Simulation summary

At the DFT (r2SCAN) level, the orthorhombic IrCuAl2(010) surface (Cmme, no. 67) (top layer CuAl, then IrAl) shows a WF of 4.6 eV. According to r2SCAN with HSE06 band edges, Be on B's site in dolomite-type BaTi(BO3)2 (R-3) (in the growth that favours it most) (remark: further charges may be stable; The perfect crystal gains by a distortion that a defect or a carrier set off in another calculation, so it is probably unstable at 0 K, and these numbers are for the undistorted form) has a formation energy at the VBM for charge state +1 of 1.49 eV, a formation energy at the VBM for charge state 0 of 2.18 eV and a formation energy at the VBM for charge state -1 of 3.21 eV.